First-principles data

| compound | symmetry | theory | result |
|---|---|---|---|
| Li4Mn2P2S | P4/nmm | r2SCAN meta-GGA | volume of the unit cell 288.9 Å³; number of atoms in the cell 18 |
| K2AcScSe4 | P2/m | optB86b-vdW | unit cell volume (8 atoms) 240.1 Å³; volume per atom 30.01 Å³ |
| MgZn2O3 | Cmc21 | r2SCAN meta-GGA | unit cell volume 283.4 Å³; number of atoms in the cell 24 |
| NbV3Cr4Al4 | P-3m1 | DFT (PBEsol) | unit-cell volume (12 atoms) 163.6 Å³ |